hexagonal CsCuCl₃ (space group P6₁22) was studied in r²SCAN+rVV10, where its electron density of states mass equals 8.2 m_e, its effective density of conduction states at 300 K equals 5.9e+20 per cm³, its distance to the next conduction band of its spin equals 0.00 eV, its hole mass equals 12 m_e, its hole density of states mass equals 6.4 m_e and its effective density of valence states at 300 K equals 4e+20 per cm³. rhombohedral CeSc₃(BO₃)₄ (space group R32) was studied in r²SCAN+U, where its electron density of states mass equals 27 m_e, its effective density of conduction states at 300 K equals 3.5e+21 per cm³, its distance to the next conduction band of its spin equals 0.02 eV, its distance to the conduction bottom of the other spin equals 0.82 eV, its hole density of states mass equals 23 m_e and its effective density of valence states at 300 K equals 2.8e+21 per cm³. Within DFT-r2SCAN, cubic KEuMnH₆ (space group F4̄3m) is found to have an electron density of states mass of 0.73 m_e, an effective density of conduction states at 300 K of 1.6e+19 per cm³, a distance to the next conduction band of its spin of 0.58 eV, a distance to the conduction bottom of the other spin of 0.54 eV, a hole density of states mass of 33 m_e and an effective density of valence states at 300 K of 4.6e+21 per cm³. Within r²SCAN+U, tetragonal CrZrF₆ (space group I4/mmm) is found to have an electron density of states mass of 4.8 m_e, an effective density of conduction states at 300 K of 2.6e+20 per cm³, a distance to the next conduction band of its spin of 0.43 eV, a hole mass of 2.9 m_e, a hole density of states mass of 6.4 m_e and an effective density of valence states at 300 K of 4.1e+20 per cm³. monoclinic Cs₂Cu₂NpTe₄ (space group C2/m) was studied in r²SCAN+rVV10, where its electron density of states mass equals 3.0 m_e, its effective density of conduction states at 300 K equals 1.3e+20 per cm³, its distance to the next conduction band of its spin equals 0.05 eV, its hole mass equals 1.0 m_e, its hole density of states mass equals 3.2 m_e and its effective density of valence states at 300 K equals 1.4e+20 per cm³. monoclinic Rb₃Ce₂YS₆ (space group C2/m) was studied in r²SCAN+rVV10, where its electron density of states mass equals 1.3 m_e, its effective density of conduction states at 300 K equals 3.6e+19 per cm³, its distance to the next conduction band of its spin equals 0.08 eV, its distance to the conduction bottom of the other spin equals 0.11 eV, its hole density of states mass equals 14 m_e and its effective density of valence states at 300 K equals 1.3e+21 per cm³. Within DFT-r2SCAN, LaSiF7 (space group P21/m) is found to have an electron density of states mass of 36 m_e, an effective density of conduction states at 300 K of 5.4e+21 per cm³, a distance to the next conduction band of 0.00 eV, a hole mass of 4.2 m_e, a hole density of states mass of 12 m_e and an effective density of valence states at 300 K of 1.1e+21 per cm³. Within r²SCAN+rVV10, monoclinic C₁₀H₁₈CuN₂O₈ (space group P2₁/c) is found to have an electron density of states mass of 11 m_e, an effective density of conduction states at 300 K of 9e+20 per cm³, a distance to the next conduction band of its spin of 1.73 eV, a hole mass of 13 m_e, a hole density of states mass of 9.8 m_e and an effective density of valence states at 300 K of 7.7e+20 per cm³.